[r²SCAN] tetragonal LiCu3S8 in No. 81: volume of the conventional unit cell = 240.4 Å³, number of formula units Z = 1
[r²SCAN] TmPd2Si2 in I4/mmm: volume of the conventional unit cell = 166.4 Å³, number of atoms in the cell = 10
[EAM (force field)] W in Im-3m: volume of the conventional unit cell = 31.70 Å³, number of atoms in the cell = 2
[HSE06] full-Heusler TiRu2Ga: volume of the conventional unit cell = 220.6 Å³, number of formula units Z = 4
[HSE06] tetragonal CuHf2P3 in No. 115: volume of the conventional unit cell = 98.72 Å³, number of atoms in the cell = 6
[MACE-MPA-0 (machine-learned potential)] orthorhombic MgY2Ni in No. 65: volume of the conventional unit cell = 188.5 Å³, number of formula units Z = 2, volume per atom = 23.56 Å³
[r²SCAN] orthorhombic CaHg5Zn2 in No. 71: volume of the conventional unit cell (Z = 2) = 361.6 Å³
[SevenNet-l3i5 (machine-learned potential)] trigonal SrBiSbO6 in No. 149: volume of the conventional unit cell (9 atoms) = 143.6 Å³, volume per atom = 15.95 Å³
[r²SCAN] tetragonal Sr3Cu2O6 in No. 139: volume of the conventional unit cell (22 atoms) = 293.7 Å³, volume per atom = 13.35 Å³
[r2SCAN-L] orthorhombic GaAl2NP2 in No. 44: volume of the conventional unit cell = 200.6 Å³, number of atoms in the cell = 12, volume per atom = 16.72 Å³
[PET-OMat-S (machine-learned potential)] monoclinic Ge6S2Se3Te in No. 12: volume of the conventional unit cell = 564.6 Å³, number of formula units Z = 2
[r2SCAN+U] triclinic PbMg14FeSi8O32 in No. 2: volume of the conventional unit cell = 599.2 Å³, number of formula units Z = 1, volume per atom = 10.70 Å³
[r²SCAN] orthorhombic LaSbS3 in No. 33: volume of the conventional unit cell = 512.8 Å³, number of atoms in the cell = 20
[EAM (force field)] monoclinic AgAl in No. 6: volume of the conventional unit cell (Z = 4) = 133.5 Å³
[r2SCAN+SOC] rhombohedral VW4 in No. 166: volume of the conventional unit cell (hexagonal axes) = 230.6 Å³, number of atoms in the cell = 15
[HSE06] cubic potassium tetrathioarsenate in No. 217: volume of the conventional unit cell (Z = 2) = 462.1 Å³, volume per atom = 28.88 Å³
[vdW-DF2] monoclinic AuTeI in No. 14: volume of the conventional unit cell (12 atoms) = 457.4 Å³
[HISS] cubic NiSn2 in No. 225: volume of the conventional unit cell = 234.4 Å³, number of atoms in the cell = 12, volume per atom = 19.53 Å³
[r²SCAN] Sr2Rh3 in Cmce: volume of the conventional unit cell (Z = 4) = 448.6 Å³, volume per atom = 22.43 Å³
[r²SCAN] monoclinic indium orthotantalate in No. 14: volume of the conventional unit cell = 291.3 Å³, number of formula units Z = 4, volume per atom = 12.14 Å³
[PBEsol] tetragonal Ba6SiGeO2 in No. 123: volume of the conventional unit cell = 297.1 Å³, number of formula units Z = 1, volume per atom = 29.71 Å³
[r²SCAN] SrMg2Ir2 in I4/mmm: volume of the conventional unit cell (10 atoms) = 211.5 Å³
[r²SCAN] scheelite-type SrMoO4 in I41/a: volume of the conventional unit cell = 350.9 Å³, number of atoms in the cell = 24, volume per atom = 14.62 Å³
[r²SCAN] orthorhombic LiAgZn14 in No. 38: volume of the conventional unit cell (Z = 2) = 455.7 Å³